Calculated properties

formula & space group & theory & Ba RMS displacement per axis at 298 K [Å] & Bi RMS displacement per axis at 298 K [Å] & F RMS displacement per axis at 298 K [Å] \\
\hline
Ba$_2$BiF$_8$ & Imm2 & DFT-r2SCAN & 0.101 & 0.120 & 0.141 \\